{"compound": "PtGe", "space_group": "P63/mmc, no. 194", "method": "DFT-LDA", "unit cell volume (4 atoms) [Å³]": 66.20}
{"compound": "TiRh7", "space_group": "Fm-3m, no. 225", "method": "PET-MAD-S 1.6 (machine-learned potential)", "unit cell volume [Å³]": 442.1, "number of formula units Z": 4, "volume per atom [Å³]": 13.81}
{"compound": "RbLuTiO4", "space_group": "P21/m, no. 11", "method": "GGA-PBE", "unit cell volume [Å³]": 203.1, "number of formula units Z": 2}
{"compound": "LiAsF6", "space_group": "R-3, no. 148", "method": "PET-MAD-S 1.6+D3(BJ) (machine-learned potential)", "unit cell volume (hexagonal axes) [Å³]": 267.4, "number of atoms in the cell": 24}